Calculated properties

Task: estimate the r2SCAN result for Ti₃Ni₂IrAl₃ (No. 189).
Answer: imaginary part of the interband dielectric function at 3 eV 17 and imaginary part of the interband dielectric function at 5 eV 7.8

Q: What does r2SCAN give for Au₄Al (No. 65)?
A: The imaginary part of the interband dielectric function at 0.5 eV is 78, the imaginary part of the interband dielectric function at 0.75 eV is 56, the imaginary part of the interband dielectric function at 1 eV is 48, the imaginary part of the interband dielectric function at 1.25 eV is 30, the imaginary part of the interband dielectric function at 1.5 eV is 17 and the imaginary part of the interband dielectric function at 2 eV is 11.

Q: What does r2SCAN give for Sr₃GaAlSn₂ (No. 44)?
A: The imaginary part of the interband dielectric function at 3 eV is 12 and the imaginary part of the interband dielectric function at 5 eV is 5.3.

Q: What does r2SCAN give for MnAuZn₄ (No. 191)?
A: The imaginary part of the interband dielectric function at 0.5 eV is 73, the imaginary part of the interband dielectric function at 0.75 eV is 54, the imaginary part of the interband dielectric function at 1 eV is 40, the imaginary part of the interband dielectric function at 1.25 eV is 32, the imaginary part of the interband dielectric function at 1.5 eV is 28 and the imaginary part of the interband dielectric function at 2 eV is 24.

Task: estimate the r2SCAN result for LaPd₃Rh₄O₁₂ (No. 204).
Answer: imaginary part of the interband dielectric function at 3 eV 8.8 and imaginary part of the interband dielectric function at 5 eV 6.7

Q: What does r2SCAN give for Sc₃Cu₂Ga₃ (No. 63)?
A: The imaginary part of the interband dielectric function at 0.5 eV is 60, the imaginary part of the interband dielectric function at 0.75 eV is 56, the imaginary part of the interband dielectric function at 1 eV is 44, the imaginary part of the interband dielectric function at 1.25 eV is 30, the imaginary part of the interband dielectric function at 1.5 eV is 21 and the imaginary part of the interband dielectric function at 2 eV is 13.

Task: estimate the r2SCAN result for Yb₂Ni₁₂P₇ (No. 174).
Answer: imaginary part of the interband dielectric function at 0.5 eV 83, imaginary part of the interband dielectric function at 0.75 eV 47, imaginary part of the interband dielectric function at 1 eV 36, imaginary part of the interband dielectric function at 1.25 eV 28, imaginary part of the interband dielectric function at 1.5 eV 19 and imaginary part of the interband dielectric function at 2 eV 15

Q: What does r2SCAN give for Y₂Pd₅In (No. 107)?
A: The imaginary part of the interband dielectric function at 3 eV is 12 and the imaginary part of the interband dielectric function at 5 eV is 7.5.

Q: What does r2SCAN give for Sc₄Pd₂CuZn (No. 166)?
A: The imaginary part of the interband dielectric function at 3 eV is 7.4 and the imaginary part of the interband dielectric function at 5 eV is 8.9.

Task: estimate the r2SCAN result for Ca₃Pt₆SiB₂ (No. 166).
Answer: imaginary part of the interband dielectric function at 3 eV 9.8 and imaginary part of the interband dielectric function at 5 eV 6.5

Q: What does r2SCAN give for Rh₈Pt₂Sn (No. 12)?
A: The imaginary part of the interband dielectric function at 3 eV is 14 and the imaginary part of the interband dielectric function at 5 eV is 4.9.

Task: estimate the r2SCAN result for BaRh₂Ge₂ (No. 139).
Answer: imaginary part of the interband dielectric function at 3 eV 13 and imaginary part of the interband dielectric function at 5 eV 5.9

Q: What does r2SCAN give for CaAu₂AlSi (No. 119)?
A: The imaginary part of the interband dielectric function at 3 eV is 11 and the imaginary part of the interband dielectric function at 5 eV is 5.2.

Q: What does r2SCAN give for SrPd₂Ga₅ (No. 71)?
A: The imaginary part of the interband dielectric function at 3 eV is 8.2 and the imaginary part of the interband dielectric function at 5 eV is 6.2.

Q: What does r2SCAN give for Ca₂Ru₂CAs₂ (No. 12)?
A: The imaginary part of the interband dielectric function at 0.5 eV is 25, the imaginary part of the interband dielectric function at 0.75 eV is 18, the imaginary part of the interband dielectric function at 1 eV is 14, the imaginary part of the interband dielectric function at 1.25 eV is 16, the imaginary part of the interband dielectric function at 1.5 eV is 12 and the imaginary part of the interband dielectric function at 2 eV is 15.

Task: estimate the r2SCAN result for V₅WMo₂ (No. 55).
Answer: imaginary part of the interband dielectric function at 0.5 eV 108, imaginary part of the interband dielectric function at 0.75 eV 84, imaginary part of the interband dielectric function at 1 eV 69, imaginary part of the interband dielectric function at 1.25 eV 52, imaginary part of the interband dielectric function at 1.5 eV 42 and imaginary part of the interband dielectric function at 2 eV 31